Calculated properties

Task: estimate the r2SCAN+rVV10 on a learned potential's paths result for magnesium vacancy hopping in wurtzite MgSe (ion charge: 2, path: the easiest that leads in all three directions).
Answer: migration barrier in all three directions 1.04 eV

Task: estimate the r2SCAN on a learned potential's paths result for diffusion of interstitial arsenic in TmPdAs [Pnma] (path: the easiest that leads in all three directions).
Answer: migration barrier in all three directions 1.14 eV

Task: estimate the r2SCAN on a learned potential's paths result for oxygen vacancy hopping in orthorhombic YAlO3 (ion charge: -2, path: the easiest that leads in all three directions).
Answer: migration barrier in all three directions 0.67 eV

Task: estimate the r2SCAN+rVV10 on a learned potential's paths result for diffusion of interstitial silver in AgAl3As2Te2 [P-4m2] (ion charge: 1, path: the easiest that leads in all three directions).
Answer: migration barrier in all three directions 1.24 eV

Task: estimate the r2SCAN on a learned potential's paths result for boron vacancy hopping in W2MoMn3B4 [Amm2] (path: the easiest that leads in all three directions).
Answer: migration barrier in all three directions 4.75 eV